Within r2SCAN+rVV10, V₃MoS₈ in Cm is found to have an rms vibrational amplitude of S in the a direction at 298 K of 0.090 angstrom, an rms displacement of S along the b axis at 298 K of 0.078 angstrom and a √⟨u_c²⟩ of S at 298 K of 0.079 angstrom.